DFT results

According to PBEsol, MoVC₂ (R3̄m) has a unit-cell volume (hexagonal axes) of 113.6 Å³, a number of atoms in the cell of 12 and a volume per atom of 9.469 Å³. According to r²SCAN+D3(BJ)-ATM, Hf₂CaSrN₄ (P4mm) has a unit-cell volume (8 atoms) of 128.5 Å³. According to PBEsol, InNiCa₂ (P4/mmm) has a unit-cell volume (4 atoms) of 91.95 Å³. According to PBEsol, Ta₄SiP (P4/mcc) has a unit-cell volume of 186.1 Å³, a number of atoms in the cell of 12 and a volume per atom of 15.51 Å³. According to PBEsol, AlInO₃ (R3m) has a unit-cell volume (hexagonal axes) of 166.0 Å³, a number of atoms in the cell of 15 and a volume per atom of 11.07 Å³. At the r²SCAN+rVV10 level, SnTl₂MgS₄ (I4̄2m) shows a unit-cell volume (Z = 2) of 399.0 Å³. According to r2SCAN, TiZr₂NbSi₈ (Amm2) has a unit-cell volume of 375.2 Å³, a number of atoms in the cell of 24 and a volume per atom of 15.63 Å³. According to r2SCAN, ThAl₂CaO₆ (P2₁/m) has a unit-cell volume of 210.2 Å³, a number of formula units Z of 2 and a volume per atom of 10.51 Å³. At the r2SCAN level, ZnFe₃C (R3̄m) shows a unit-cell volume (hexagonal axes, 15 atoms) of 169.9 Å³. According to HSE06, Fe₂Sr₃O₅ (Immm) has a unit-cell volume (Z = 2) of 291.5 Å³ and a volume per atom of 14.58 Å³. At the PBEsol level, SrAl2Te4 (I422) shows a unit-cell volume (Z = 2) of 446.9 Å³. At the r2SCAN level, AgAlPbS4 (C2) shows a unit-cell volume of 1031 Å³, a number of atoms in the cell of 42 and a volume per atom of 24.56 Å³. At the LDA level, BeTe (F-43m) shows a unit-cell volume of 171.6 Å³ and a number of atoms in the cell of 8. At the r2SCAN level, Ti3Al2O (P4132) shows a unit-cell volume of 326.2 Å³ and a number of formula units Z of 4. According to EAM (force field), Mo₂Ti (Fmmm) has a unit-cell volume (12 atoms) of 194.3 Å³ and a volume per atom of 16.19 Å³. According to r²SCAN+U, Co₄La₂Ba₂O₁₁ (Cmmm) has a unit-cell volume (38 atoms) of 486.4 Å³ and a volume per atom of 12.80 Å³. According to WC, ZrTiN₂ (P6̄m2) has a unit-cell volume of 42.46 Å³ and a number of formula units Z of 1. At the MACE-MPA-0 (machine-learned potential) level, Nb₂YKO₆ (P4/mmm) shows a unit-cell volume (Z = 1) of 132.4 Å³. According to optB86b-vdW, SnCl2 (P31m) has a unit-cell volume (9 atoms) of 232.4 Å³. According to r2SCAN, V2CPb (P63/mmc) has a unit-cell volume (8 atoms) of 114.4 Å³. According to PBEsol, body-centered tetragonal elemental tin (I4/mmm) has a unit-cell volume of 52.60 Å³ and a number of atoms in the cell of 2. According to r2SCAN, Mg₄CdSSe₄ (Imm2) has a unit-cell volume (20 atoms) of 520.3 Å³. At the r²SCAN+rVV10 level, NdPdCl (P-3m1) shows a unit-cell volume of 156.4 Å³, a number of formula units Z of 2 and a volume per atom of 26.06 Å³. At the r²SCAN+rVV10 level, C₁₀H₆B₂F₄N₄ (C2/m) shows a unit-cell volume of 526.8 Å³ and a number of formula units Z of 2. According to r2SCAN, Zn₄Pt₃Rh (P4/mmm) has a unit-cell volume (8 atoms) of 110.8 Å³. At the PET-MAD-S 1.6 (machine-learned potential) level, Nb₁₆TiTa (C2/m) shows a unit-cell volume of 654.1 Å³, a number of atoms in the cell of 36 and a volume per atom of 18.17 Å³. According to MACE-MPA-0 (machine-learned potential), TaSiC₂ (P3m1) has a unit-cell volume of 50.28 Å³, a number of formula units Z of 1 and a volume per atom of 12.57 Å³. According to PBEsol, ZnMgTe₂ (P3m1) has a unit-cell volume (4 atoms) of 122.5 Å³ and a volume per atom of 30.61 Å³. At the PBE level, L12 Cu₃Pt shows a unit-cell volume (4 atoms) of 51.96 Å³ and a volume per atom of 12.99 Å³. At the r²SCAN+D3(BJ) level, Pt₃Ti₂S₃Se₇ (P3m1) shows a unit-cell volume (15 atoms) of 313.5 Å³. At the r2SCAN level, Th₄CaP₅ (I4/m) shows a unit-cell volume of 505.0 Å³, a number of atoms in the cell of 20 and a volume per atom of 25.25 Å³. At the HISS level, Ag₂Rh₄Sc₂B (I4/mmm) shows a unit-cell volume of 265.3 Å³ and a number of formula units Z of 2.